DFT results

With r²SCAN, of the electrons alone, at long wavelengths, we obtain for Cu3In2AlO6 [C2/m] a birefringence Δn of 0.240 and an index of refraction of 2.249.